Simulation summary

We ran MS-PBEl on Sc2O in P-3m1 and found that its cell volume V (3 atoms) is 47.92 Å³ and its volume per atom is 15.97 Å³.
When NaInCl₃ in P2₁, monoclinic is calculated with r²SCAN, the unit-cell volume (Z = 4) is 514.4 Å³.
When MgHg3O4 in P3m1 is calculated with PBEsol, the volume of the conventional unit cell is 126.0 Å³ and the number of formula units Z is 1.
When CaMg₂Al₂₀ in P4/nmm, tetragonal is calculated with r²SCAN, the volume of the unit cell is 795.8 Å³ and the number of atoms in the cell is 46.
When ZrP₂O₆F₂ in P3̄m1, trigonal is calculated with LDA, the volume of the unit cell (11 atoms) is 145.4 Å³ and the volume per atom is 13.22 Å³.
When Mg₂Co₃Ga₉ in Cmcm, orthorhombic is calculated with PBE, the unit cell volume (56 atoms) is 860.2 Å³.
When LiTlPuSe₃ in Cmcm, orthorhombic is calculated with r2SCAN+rVV10, the cell volume (Z = 4) is 630.2 Å³.
We ran LDA on In₃PAs₂ in Immm, orthorhombic and found that its unit cell volume (Z = 2) is 257.2 Å³.
When Ba2ZrBiO6 in P21/c is calculated with r²SCAN (remark: doubtful), the unit cell volume is 315.5 Å³ and the number of formula units Z is 2.
When defect chalcopyrite CdAl2Te4 in I-4 is calculated with r²SCAN, the unit cell volume is 462.7 Å³, the number of formula units Z is 2 and the volume per atom is 33.05 Å³.
We ran r2SCAN+D4 on Zn₃N₂ (trizinc dinitride) in C2/m, monoclinic and found that its unit cell volume (Z = 6) is 324.8 Å³.
We ran r²SCAN on MgTi2C in R3m and found that its unit cell volume (hexagonal axes) is 185.6 Å³ and its number of formula units Z is 3.
We ran r²SCAN on Li₅TmMg₂Ir₂ in R3̄m, rhombohedral and found that its cell volume V (hexagonal axes, 30 atoms) is 536.7 Å³.
We ran EAM (force field) on TaW in P2₁/m, monoclinic and found that its volume of the conventional unit cell (Z = 2) is 67.28 Å³ and its volume per atom is 16.82 Å³.
We ran r²SCAN on Sr₂Ni₃PdSn₄ in P4̄m2, tetragonal and found that its cell volume is 213.2 Å³ and its number of formula units Z is 1.
When Sc₄AsTe₂Se₂ in C2/m, monoclinic is calculated with BEEF-vdW, the volume of the unit cell (18 atoms) is 452.6 Å³ and the volume per atom is 25.15 Å³.
We ran MACE-MPA-0 (machine-learned potential) on TaW₃Ir₂ in Cmmm, orthorhombic and found that its cell volume (12 atoms) is 189.7 Å³.
When CuHg₂GaS₄ in I4̄2m, tetragonal is calculated with PBEsol, the unit cell volume is 346.3 Å³, the number of formula units Z is 2 and the volume per atom is 21.64 Å³.
When InGa₄PAs₄ in Cm, monoclinic is calculated with r²SCAN, the unit cell volume (20 atoms) is 465.6 Å³.
When MgS (magnesium monosulfide) in F4̄3m, cubic is calculated with MS2, the conventional cell volume is 180.0 Å³ and the number of formula units Z is 4.
We ran r2SCAN+rVV10 on YScSe3 in Fddd and found that its unit cell volume is 2074 Å³ and its number of atoms in the cell is 80.
When Y2NiF8 in C2/m is calculated with r²SCAN, the cell volume V is 285.2 Å³ and the number of atoms in the cell is 22.
When ζ′-Au₅Sn is calculated with revTPSS, the cell volume (hexagonal axes, 18 atoms) is 320.6 Å³.
We ran PET-MAD-S 1.6 (machine-learned potential) on HfTi₂N₃ in Immm, orthorhombic and found that its volume of the unit cell (Z = 2) is 123.8 Å³.